1. NaCuFe2Se4 in Cm, no. 8: r2SCAN+rVV10 unit cell volume 382.9 Å³, number of formula units Z 2
2. VSiO3(PO4) in P1, no. 1: r2SCAN+U unit cell volume 111.1 Å³, number of atoms in the cell 10
3. YAu4Ag2 in I4/mmm, no. 139: HSE12s unit cell volume 274.6 Å³, number of formula units Z 2
4. Na3LiBe2F8 in P21/c: r2SCAN unit cell volume (56 atoms) 608.2 Å³
5. BaCdGeTe4 in Ama2: r2SCAN+rVV10 unit cell volume (Z = 4) 1022 Å³, volume per atom 36.50 Å³
6. YCuNi4 in Cmmm, no. 65: PBEsol unit cell volume 158.9 Å³, number of atoms in the cell 12, volume per atom 13.24 Å³
7. C17H22N2O2 in P1: r2SCAN+rVV10 unit cell volume (Z = 1) 354.3 Å³
8. Fe12Cu2Al37 in Cm, no. 8: r2SCAN unit cell volume 1437 Å³, number of formula units Z 2
9. Mn3FeRh2 in P4/mmm, no. 123: SevenNet-0 (machine-learned potential) unit cell volume (6 atoms) 75.19 Å³
10. Pd3Au2In2Sn in R3m, no. 160: PBEsol unit cell volume (hexagonal axes, Z = 3) 448.1 Å³, volume per atom 18.67 Å³
11. Mg5Ag6Cd in Immm, no. 71: r2SCAN unit cell volume 434.4 Å³, number of formula units Z 2, volume per atom 18.10 Å³
12. TlSnCl3 in Pnma, no. 62: r2SCAN+rVV10 unit cell volume (Z = 4) 595.8 Å³
13. TlAlF4 in P4/mmm, no. 123: RPBE unit cell volume (Z = 1) 93.31 Å³
14. CdZn5S6 in P3m1: Stillinger-Weber (force field) unit cell volume (12 atoms) 246.8 Å³
15. KCdPS4 in I-4, no. 82: HSE06 unit cell volume 424.3 Å³, number of formula units Z 2
16. W5IrC4 in P-6m2: r2SCAN unit cell volume 113.7 Å³, number of formula units Z 1, volume per atom 11.37 Å³
17. La3CoInS7 in P63, no. 173: r2SCAN unit cell volume 567.4 Å³, number of atoms in the cell 24, volume per atom 23.64 Å³
18. AuGa3O6 in P2/m, no. 10: r2SCAN unit cell volume 106.5 Å³, number of atoms in the cell 10, volume per atom 10.65 Å³
19. PtAl2MoO6 in Cmmm, no. 65: r2SCAN unit cell volume 192.4 Å³, number of atoms in the cell 20
20. Cm(CO3)2 in Cc, no. 9: r2SCAN unit cell volume 422.6 Å³, number of atoms in the cell 36
21. Cs2Te3 in Cmc21, no. 36: PBEsol unit cell volume 846.4 Å³, number of atoms in the cell 20
22. CdHfPd2 in Fm-3m, no. 225: PET-MAD-S 1.6 (machine-learned potential) unit cell volume 277.7 Å³, number of formula units Z 4, volume per atom 17.35 Å³
23. SnSiC2 in P63mc, no. 186: PBE unit cell volume 106.8 Å³, number of formula units Z 2, volume per atom 13.35 Å³
24. Ga2CO in R3m, no. 160: SevenNet-l3i5 (machine-learned potential) unit cell volume (hexagonal axes, 12 atoms) 153.8 Å³